rhombohedral CdInTe2 (R-3m, No. 166), spin-orbit: if heavy; the bands' velocities (r²SCAN, with PBEsol's spin-orbit correction); Drude plasma frequency from r2SCAN, SOC-corrected where applicable 4.72 eV
orthorhombic PdSnSe2 (Pmn21, No. 31); the bands' velocities (r²SCAN, with PBEsol's spin-orbit correction); Drude plasma frequency from r2SCAN, SOC-corrected where applicable 2.30 eV